Simulation summary

SnFeMn (P-3m1, No. 164) by r2SCAN+DMFT at 600 K with a fixed double counting → electronic thermal conductivity at 600 K from DMFT 7.31 W/m·K